Computed values

When intermetallic ZrAg₂In (F4̄3m) is calculated with rMS-RPBEl, the unit-cell volume is 311.5 Å³ and the number of atoms in the cell is 16. When the tin titanium selenide SnTiSe₄ (P3̄m1) is calculated with PBE+D3(BJ), the cell volume V is 139.3 Å³ and the number of atoms in the cell is 6. When Ta₂Ni₁₀PoTeSe₂ (Amm2) is calculated with r²SCAN+rVV10, the volume of the conventional unit cell (32 atoms) is 507.8 Å³. When intermetallic HfZr₃Ta₄Nb₄ (Cm) is calculated with PBEsol, the unit-cell volume is 451.8 Å³ and the number of formula units Z is 2.